At the r2SCAN0 level, Mn2Mo3O8 [P63mc, hexagonal] shows a unit cell volume of 293.8 Å³ and a number of atoms in the cell of 26.
According to r2SCAN+U, Sr12Fe14O33 [I-4, tetragonal] has a unit cell volume (118 atoms) of 2067 Å³ and a volume per atom of 17.52 Å³.
At the r2SCAN+rVV10 level, RbEuGaTe3 [Cmcm, orthorhombic] shows a unit cell volume of 877.7 Å³, a number of atoms in the cell of 24 and a volume per atom of 36.57 Å³.
According to PET-OMAD-S (machine-learned potential), Ta2PdSb3 [P-4m2] has a unit cell volume of 118.9 Å³, a number of formula units Z of 1 and a volume per atom of 19.82 Å³.
At the PBEsol level, CsAuSe2S [C2/c, monoclinic] shows a unit cell volume of 594.5 Å³ and a number of atoms in the cell of 20.
According to optB86b-vdW, AgBiTi2O6 [R3, rhombohedral] has a unit cell volume (hexagonal axes, Z = 3) of 357.9 Å³.
According to PET-MAD-S 1.6+D3(BJ) (machine-learned potential), K3NaCu4S4 [C2/m, monoclinic] has a unit cell volume of 482.3 Å³ and a number of formula units Z of 2.
According to r2SCAN, TiCo2Be [Fm-3m, cubic] has a unit cell volume of 170.2 Å³ and a number of formula units Z of 4.
According to r2SCAN, palladium(II) iodate [Pbca, orthorhombic] has a unit cell volume (Z = 4) of 547.6 Å³.
At the r2SCAN level, TaPd2Au6 [C2/m, monoclinic] shows a unit cell volume (18 atoms) of 303.3 Å³ and a volume per atom of 16.85 Å³.
According to r2SCAN, WVC2 [P-6, hexagonal] has a unit cell volume (Z = 3) of 127.0 Å³ and a volume per atom of 10.58 Å³.
According to PBEsol, Li2SrTaNbSe7 [Cmmm, orthorhombic] has a unit cell volume (48 atoms) of 1075 Å³.
According to vdW-DF2, CdY2ScN [P4/mmm, tetragonal] has a unit cell volume (5 atoms) of 110.2 Å³.
According to AM05, ThPtSn [F-43m, cubic] has a unit cell volume of 305.0 Å³ and a number of formula units Z of 4.
At the r2SCAN+U level, Cs5Ni2Fe3O10 [I-42d, tetragonal] shows a unit cell volume of 1455 Å³ and a number of atoms in the cell of 80.
According to r2SCAN+D3(BJ), tungsten(IV) selenide [P-6m2, hexagonal] has a unit cell volume (3 atoms) of 67.08 Å³ and a volume per atom of 22.36 Å³.
At the r2SCAN level, In4GaAlN6 [P3, trigonal] shows a unit cell volume (Z = 1) of 167.0 Å³.
At the r2SCAN level, Mn4Fe2P3 [Amm2, orthorhombic] shows a unit cell volume (Z = 2) of 220.7 Å³.
According to MACE-MPA-0 (machine-learned potential), VTaO4 [Cmmm, orthorhombic] has a unit cell volume of 138.6 Å³ and a number of atoms in the cell of 12.
At the r2SCANh level, NaLiGeF6 [P312, trigonal] shows a unit cell volume (Z = 1) of 105.7 Å³.
According to PET-MAD-S 1.6 (machine-learned potential), HfTa [Cm, monoclinic] has a unit cell volume of 240.8 Å³ and a number of formula units Z of 6.
According to r2SCAN, RbCuCrS3 [Cmcm, orthorhombic] has a unit cell volume of 504.2 Å³ and a number of atoms in the cell of 24.
According to PBEsol, Cu2In5GaP4S4 [I-42m, tetragonal] has a unit cell volume (32 atoms) of 715.4 Å³.
According to r2SCAN+rVV10, HfWSe2Te2 [P3m1, trigonal] has a unit cell volume of 152.2 Å³ and a number of formula units Z of 1.
At the r2SCAN level, SrZr2VN5 [P21/m] shows a unit cell volume (18 atoms) of 225.0 Å³.
At the SevenNet-l3i5 (machine-learned potential) level, cubic BaTiO3 [Pm-3m] shows a unit cell volume of 65.68 Å³, a number of atoms in the cell of 5 and a volume per atom of 13.14 Å³.
According to r2SCAN+rVV10, Ag2ZnSnS3 [Pm] has a unit cell volume of 1428 Å³, a number of atoms in the cell of 70 and a volume per atom of 20.40 Å³.
According to PET-OMat-S (machine-learned potential), Li2PbGeS4 [I-42m, tetragonal] has a unit cell volume of 341.7 Å³ and a number of atoms in the cell of 16.
According to LDA, Si2GeC [P-4m2, tetragonal] has a unit cell volume (Z = 1) of 59.05 Å³ and a volume per atom of 14.76 Å³.
According to r2SCAN+U, ZnNiAs2O7 [P21/c, monoclinic] has a unit cell volume of 532.0 Å³ and a number of formula units Z of 4.
According to r2SCAN, Ti6FeRuRh4 [I4/mmm, tetragonal] has a unit cell volume (Z = 2) of 344.6 Å³.
At the PBEsol level, Ga2Hf2O7 [C2/m, monoclinic] shows a unit cell volume of 267.3 Å³, a number of atoms in the cell of 22 and a volume per atom of 12.15 Å³.